First-principles data

Within r2SCAN+rVV10, As1 Sn1 Y2 (Cmcm) is found to have a modulus of rigidity (G) of 46.0 GPa, an elastic modulus of 115 GPa, a Poisson's ratio ν of 0.25, a ρ of 5.93 g/cc, a bulk modulus of 76.0 GPa and a universal elastic anisotropy index of 0.95.

Within r2SCAN+rVV10, As1 Bi2 La4 Te1 (P2/m) is found to have a modulus of rigidity (G) of 33.9 GPa, an elastic modulus of 85.5 GPa, a Poisson's ratio ν of 0.26, a ρ of 7.21 g/cc, a bulk modulus of 59.7 GPa and a universal elastic anisotropy index of 1.7.

S5 Se1 Sn4 (C2/m) was studied in r2SCAN+rVV10, where its modulus of rigidity (G) equals 15.3 GPa, its elastic modulus equals 38.9 GPa, its Poisson's ratio ν equals 0.27, its ρ equals 4.61 g/cc, its bulk modulus equals 15.2 GPa and its universal elastic anisotropy index equals 7.9.

Within r2SCAN meta-GGA, Au1 Ga2 Li1 O4 (P-3m1) is found to have a modulus of rigidity (G) of 67 GPa and an elastic modulus of 177 GPa.

Within r2SCAN meta-GGA, Au2 C1 Ti2 (P-3m1) is found to have a modulus of rigidity (G) of 53 GPa and an elastic modulus of 141 GPa.

H6 N4 O13 (P21) was studied in r2SCAN+rVV10, where its modulus of rigidity (G) equals 6 GPa and its elastic modulus equals 17 GPa.

Au4 Ca3 Si2 (C2/m) was studied in r2SCAN meta-GGA, where its modulus of rigidity (G) equals 29.5 GPa, its elastic modulus equals 77.4 GPa, its Poisson's ratio ν equals 0.31, its ρ equals 8.02 g/cc, its bulk modulus equals 57.5 GPa and its universal elastic anisotropy index equals 0.83.

Within r2SCAN meta-GGA, Al6 Ca1 Pd4 (P-6m2) is found to have a modulus of rigidity (G) of 43.9 GPa, an elastic modulus of 117 GPa, a Poisson's ratio ν of 0.34, a ρ of 5.65 g/cc, a bulk modulus of 119 GPa and a universal elastic anisotropy index of 0.07.

Ag2 Al4 La1 Si1 (P4/nmm) was studied in r2SCAN meta-GGA, where its modulus of rigidity (G) equals 49.0 GPa, its elastic modulus equals 125 GPa, its Poisson's ratio ν equals 0.27, its ρ equals 5.24 g/cc, its bulk modulus equals 90.8 GPa and its universal elastic anisotropy index equals 0.30.

Within r2SCAN meta-GGA, ZnZr4N3 (P63/mmc) is found to have a modulus of rigidity (G) of 99.0 GPa, an elastic modulus of 251 GPa, a Poisson's ratio ν of 0.27, a ρ of 6.94 g/cc, a bulk modulus of 178 GPa and a universal elastic anisotropy index of 0.11.

As1 Sb1 Se2 Y4 (P2/m) was studied in r2SCAN+rVV10, where its modulus of rigidity (G) equals 49.0 GPa, its elastic modulus equals 122 GPa, its Poisson's ratio ν equals 0.24, its ρ equals 5.81 g/cc, its bulk modulus equals 78.2 GPa and its universal elastic anisotropy index equals 1.0.

Al2 Ge1 Sb4 Zn1 (P2221) was studied in r2SCAN+rVV10, where its modulus of rigidity (G) equals 32 GPa and its elastic modulus equals 81 GPa.

Cl2 Co3 O10 Se4 (C2/m) was studied in r2SCAN+U, where its modulus of rigidity (G) equals 24.3 GPa, its elastic modulus equals 61.5 GPa, its Poisson's ratio ν equals 0.26, its ρ equals 4.21 g/cc, its bulk modulus equals 40.6 GPa and its universal elastic anisotropy index equals 0.66.

Within r2SCAN meta-GGA, ScNi6Al6 (Immm) is found to have a modulus of rigidity (G) of 90.0 GPa, an elastic modulus of 227 GPa, a Poisson's ratio ν of 0.26, a ρ of 5.51 g/cc, a bulk modulus of 157 GPa and a universal elastic anisotropy index of 0.44.

Within r2SCAN meta-GGA, Mg1 Mn1 Rh2 (Fm-3m) is found to have a modulus of rigidity (G) of 79.1 GPa, an elastic modulus of 202 GPa, a Poisson's ratio ν of 0.28, a ρ of 8.33 g/cc, a bulk modulus of 152 GPa and a universal elastic anisotropy index of 0.53.

Within r2SCAN meta-GGA, Ge1 Rh1 Yb1 (Pnma) is found to have a modulus of rigidity (G) of 46.6 GPa, an elastic modulus of 123 GPa, a Poisson's ratio ν of 0.32, a ρ of 10.5 g/cc, a bulk modulus of 113 GPa and a universal elastic anisotropy index of 0.52.

Sn3Te2S2 (C2/m) was studied in r2SCAN+rVV10, where its modulus of rigidity (G) equals 17.4 GPa, its elastic modulus equals 45.0 GPa, its Poisson's ratio ν equals 0.29, its ρ equals 5.58 g/cc, its bulk modulus equals 33.8 GPa and its universal elastic anisotropy index equals 1.8.

Within r2SCAN meta-GGA, TiTaSi2Sb2 (P4mm) is found to have a modulus of rigidity (G) of 103 GPa, an elastic modulus of 246 GPa, a Poisson's ratio ν of 0.19, a ρ of 8.12 g/cc, a bulk modulus of 131 GPa and a universal elastic anisotropy index of 0.16.

Cd1 Mg1 Se2 (R3m) was studied in r2SCAN+rVV10, where its modulus of rigidity (G) equals 15.6 GPa, its elastic modulus equals 42.5 GPa, its Poisson's ratio ν equals 0.36, its ρ equals 4.50 g/cc, its bulk modulus equals 52.1 GPa and its universal elastic anisotropy index equals 1.3.

Within r2SCAN meta-GGA, Ba2Au4Ge3As (P-4m2) is found to have a modulus of rigidity (G) of 27.8 GPa, an elastic modulus of 74.3 GPa, a Poisson's ratio ν of 0.34, a ρ of 9.82 g/cc, a bulk modulus of 75.0 GPa and a universal elastic anisotropy index of 0.39.

Within r2SCAN meta-GGA, O12 Re1 Sc6 (R-3) is found to have a modulus of rigidity (G) of 71.8 GPa, an elastic modulus of 190 GPa, a Poisson's ratio ν of 0.32, a ρ of 5.01 g/cc, a bulk modulus of 179 GPa and a universal elastic anisotropy index of 1.2.

Within r2SCAN meta-GGA, Ba2 Nb1 O6 Zn1 (Fm-3m) is found to have a modulus of rigidity (G) of 56.0 GPa, an elastic modulus of 146 GPa, a Poisson's ratio ν of 0.31, a ρ of 6.47 g/cc, a bulk modulus of 126 GPa and a universal elastic anisotropy index of 0.95.

Within r2SCAN meta-GGA, Ag1 Sc2 Zn1 (Pmma) is found to have a modulus of rigidity (G) of 39.6 GPa, an elastic modulus of 103 GPa, a Poisson's ratio ν of 0.30, a ρ of 5.69 g/cc, a bulk modulus of 84.7 GPa and a universal elastic anisotropy index of 0.74.

Within r2SCAN+rVV10, Ba1 Rb1 S4 U1 (I4mm) is found to have a modulus of rigidity (G) of 19.2 GPa, an elastic modulus of 50.7 GPa, a Poisson's ratio ν of 0.32, a ρ of 4.57 g/cc, a bulk modulus of 46.8 GPa and a universal elastic anisotropy index of 2.2.